| Crystal | Space group | System | Method | Result |
|---|---|---|---|---|
| BaTa₂O₆ | P-31m, No. 162 | - | r2SCAN | hydrostatic pressure coefficient of the energy gap 4.6 meV/GPa; calculated band gap volume deformation potential -0.39 eV; calculated direct band gap deformation potential ∂Eg,dir/∂ln V -1.65 eV; hydrostatic bulk modulus 83.5 GPa |
| Co3Al4 | R-3m | - | r2SCAN | Co 3d contribution to N(EF) in states per eV per Co atom 1.06; Al 3p contribution to N(EF) in states per eV per Al atom 0.25 |
| NaCaTlPb | F-43m, No. 216 | - | r2SCAN | distance between the nearest calcium and thallium atoms 3.33 Å; distance between the nearest sodium and lead atoms 3.33 Å; distance between the nearest sodium and thallium atoms 3.33 Å |
| Y2Co2IrB6 | Cmmm | - | r2SCAN | N(EF) 0.38 per eV per atom |
| LaCrO3 | R-3c | (10-14) surface, ending in O over LaCrO, from the bulk band edges | r2SCAN+U | VBM depth below vacuum 5.46 eV |
| Ca₂Al₂O₅(010) (Ima2)/K₃AuO(110) (Pm-3m) heterojunction | - | - | r2SCAN+rVV10 with HSE06 band edges | valence-band edge of Ca₂Al₂O₅ above that of K₃AuO -2.05 eV; conduction-band edge of Ca₂Al₂O₅ above that of K₃AuO 1.83 eV |
| HfNi2Cu3 | P6/mmm | - | PBEsol | electronic density of states near the Fermi level (within about 0.4 eV) 0.558 states/eV per atom |
| Er₂Cu(SO₄)₂(TeO₃)₂ | P-1, No. 2 | - | r2SCAN and HSE06 | ε∞ 3.32; ionic contribution to the dielectric constant 6.01; index of refraction (n) 1.82; optical anisotropy Δn 0.117; normal-incidence reflectance below the band gap 0.085; electronic polarizability 28.6 Å³ per formula unit |
| MgZnCdBeSe4 | I-4 | - | Hartree-Fock | minimum optical phonon frequency ω_min at the Γ point (imaginary modes negative) 79.30 cm-1 |
| K₅HCl₄ | Immm, No. 71 | - | r2SCAN+rVV10 | conduction-band density-of-states effective mass 0.77 mₑ; electron effective density of states (Nc) at 300 K 1.7e+19 cm⁻³; energy separation to the next conduction band 0.69 eV; effective hole mass 5.2 mₑ; mh* (DOS) 5.4 mₑ; effective density of states at the valence band edge at 300 K 3.2e+20 cm⁻³ |
| Ca₂Zn₆Ge₃ | P-62m, No. 189 | - | r2SCAN | ε2^inter(0.5 eV) 10; ε2^inter(0.75 eV) 14; ε2^inter(1 eV) 23; ε2^inter(1.25 eV) 15; ε2^inter(1.5 eV) 15; ε2^inter(2 eV) 19 |
| SrZn₄Si₃ | P4/mmm, No. 123 | - | r2SCAN | calculated E_gap 0.00 eV |